DFT results

Ba5SnBr4 (I4/m), start: r²SCAN by G0W0 from r2SCAN => quasiparticle weight Z at the Fermi level by G0W0 from r2SCAN 0.65, narrowing of the bands at the Fermi level by G0W0 from r2SCAN 2 %, occupied bandwidth by G0W0 from r2SCAN 1.85 eV
Ca<sub>2</sub>NiAl<sub>4</sub>Ge<sub>2</sub> (I4/mmm, #139), start: r²SCAN by G0W0 from r2SCAN => quasiparticle weight Z at the Fermi level by G0W0 from r2SCAN 0.70, narrowing of the bands at the Fermi level by G0W0 from r2SCAN -9 %, occupied bandwidth by G0W0 from r2SCAN 8.51 eV